According to r²SCAN, Cu2WO5 in C2/m has an energy above hull of 69 meV/atom, a cohesive energy of 5.22 eV/atom, a density of 6.04 g/cm³ and a formation energy with spin-orbit coupling of -1.467 eV/atom. According to r²SCAN, orthorhombic LiScGeO$_4$ in No. 62 has an energy above hull of 5 meV/atom, a cohesive energy of 5.67 eV/atom and a density of 3.95 g/cm³. According to r2SCAN+U, MnPtGeO6 in P-31c has an energy above hull of 117 meV/atom, a density of 7.97 g/cm³ and a formation energy with spin-orbit coupling of -1.385 eV/atom. At the r2SCAN+rVV10 level, orthorhombic BaSrMnS$_3$ in No. 62 shows an energy above hull of 12 meV/atom, a cohesive energy of 4.84 eV/atom and a density of 4.11 g/cm³. At the r²SCAN level, tetragonal SmCuOTe in No. 129 (remark: 4f levels left out) shows an energy above hull of 30 meV/atom, a density of 7.69 g/cm³ and a formation energy with spin-orbit coupling of -2.003 eV/atom. At the r2SCAN+U level, triclinic ZnNiP$_2$O$_7$ in No. 2 shows an energy above hull of 16 meV/atom and a density of 4.14 g/cm³. According to r2SCAN+rVV10, monoclinic Mg(HSeO$_3$)$_2$·4H$_2$O in No. 15 has an energy above hull of 0.0 meV/atom, a cohesive energy of 3.78 eV/atom and a density of 2.48 g/cm³. According to r2SCAN+rVV10, monoclinic C$_{15}$H$_{18}$ClNO$_2$ in No. 4 has an energy above hull of 174 meV/atom, a cohesive energy of 4.78 eV/atom and a density of 1.46 g/cm³. According to r2SCAN+rVV10, monoclinic In$_4$(P$_2$S$_6$)$_3$ in No. 14 has an energy above hull of 0.0 meV/atom, a cohesive energy of 3.61 eV/atom and a density of 3.23 g/cm³. Experimentally, it has a density of 3.24 g/cm³ (low-temperature monoclinic, single crystal). According to r2SCAN+U, triclinic Mn₂FeSnO₆ in P1 has an energy above hull of 73 meV/atom, a density of 5.71 g/cm³ and a formation energy with spin-orbit coupling of -1.875 eV/atom. At the r2SCAN+rVV10 level, triclinic Li$_2$AgPuBr$_8$ in No. 2 shows an energy above hull of 54 meV/atom, a cohesive energy of 3.10 eV/atom, a density of 4.87 g/cm³ and a formation energy with spin-orbit coupling of -1.272 eV/atom. According to r²SCAN, triclinic TlAc$_2$OsO$_8$ in No. 2 has an energy above hull of 47 meV/atom, a cohesive energy of 5.43 eV/atom, a density of 8.85 g/cm³ and a formation energy with spin-orbit coupling of -2.092 eV/atom. At the r2SCAN+rVV10 level, tetragonal BiAlSCl$_4$ in No. 82 shows an energy above hull of 6 meV/atom, a cohesive energy of 3.50 eV/atom, a density of 3.56 g/cm³ and a formation energy with spin-orbit coupling of -1.364 eV/atom. According to r²SCAN, tetragonal Rb$_2$NaAuF$_6$ in No. 87 has an energy above hull of 16 meV/atom, a cohesive energy of 3.45 eV/atom, a density of 5.00 g/cm³ and a formation energy with spin-orbit coupling of -2.333 eV/atom. At the r2SCAN+U level, Rb3NpGe2O8 in C2/m shows an energy above hull of 39 meV/atom and a density of 5.24 g/cm³. According to r2SCAN+rVV10, monoclinic Fr$_2$UO$_2$S$_2$ in No. 12 has an energy above hull of 0.0 meV/atom, a density of 6.58 g/cm³ and a formation energy with spin-orbit coupling of -2.302 eV/atom. At the r2SCAN+U+rVV10 level, monoclinic RbCoVCl$_6$ in No. 5 shows an energy above hull of 32 meV/atom and a density of 2.75 g/cm³. At the r²SCAN level, SrSn(PO4)2 in C2/c shows an energy above hull of 0.0 meV/atom, a cohesive energy of 5.46 eV/atom, a density of 4.10 g/cm³ and a formation energy with spin-orbit coupling of -2.577 eV/atom. As measured, it has a density of 4.146 g/cm³ (single crystal, 298 K, X-ray density, single-crystal X-ray diffraction). According to r²SCAN, YAlF6 in Fm-3m has an energy above hull of 43 meV/atom, a cohesive energy of 5.76 eV/atom and a density of 3.04 g/cm³. At the r2SCAN+U level, tetragonal Mg$_{30}$CoAlO$_{32}$ in No. 123 shows an energy above hull of 27 meV/atom and a density of 3.71 g/cm³. According to r2SCAN+rVV10, Na2In2GeSe6 in Cc has an energy above hull of 0.0 meV/atom, a cohesive energy of 3.35 eV/atom and a density of 4.37 g/cm³. As measured, it has a density of 4.38 g/cm³ (monoclinic, calculated from X-ray cell). According to r2SCAN+rVV10, C11H11FN2OS in P-1 has an energy above hull of 218 meV/atom, a cohesive energy of 4.90 eV/atom and a density of 1.50 g/cm³. According to r2SCAN+rVV10, RbBaTaSe4 in P21/m has an energy above hull of 0.0 meV/atom, a cohesive energy of 4.70 eV/atom, a density of 5.06 g/cm³ and a formation energy with spin-orbit coupling of -1.532 eV/atom. At the r2SCAN+rVV10 level, K6H2ICl3 in C2/m shows an energy above hull of 50 meV/atom, a cohesive energy of 2.78 eV/atom, a density of 2.11 g/cm³ and a formation energy with spin-orbit coupling of -1.477 eV/atom. According to r²SCAN, trigonal CsKPtF$_6$ in No. 163 has an energy above hull of 48 meV/atom, a cohesive energy of 3.73 eV/atom, a density of 4.00 g/cm³ and a formation energy with spin-orbit coupling of -2.362 eV/atom. At the r²SCAN level, orthorhombic Fr$_2$SnO$_3$ in No. 63 shows an energy above hull of 0.0 meV/atom, a density of 7.51 g/cm³ and a formation energy with spin-orbit coupling of -1.678 eV/atom. According to r2SCAN+rVV10, triclinic C$_{28}$H$_{26}$CuN$_4$O$_6$ in No. 2 has an energy above hull of 180 meV/atom, a cohesive energy of 5.10 eV/atom and a density of 1.60 g/cm³. According to r2SCAN+rVV10, K6PbBr8 in R-3 has an energy above hull of 32 meV/atom, a cohesive energy of 3.13 eV/atom, a density of 3.46 g/cm³ and a formation energy with spin-orbit coupling of -1.748 eV/atom. At the r²SCAN level, monoclinic CuMgSi$_2$O$_6$ in No. 15 shows an energy above hull of 64 meV/atom, a cohesive energy of 5.73 eV/atom and a density of 3.87 g/cm³. According to r²SCAN, trigonal ordered K$_{1.5}$Li$_{0.5}$CdH$_4$ in No. 164 has an energy above hull of 19 meV/atom, a cohesive energy of 2.01 eV/atom and a density of 2.66 g/cm³. According to r²SCAN, triclinic KTaSiS$_5$ in No. 2 has an energy above hull of 0.0 meV/atom, a cohesive energy of 4.66 eV/atom, a density of 3.46 g/cm³ and a formation energy with spin-orbit coupling of -1.130 eV/atom. At the r2SCAN+rVV10 level, C14H20O4 in P-1 shows an energy above hull of 126 meV/atom, a cohesive energy of 4.68 eV/atom and a density of 1.49 g/cm³.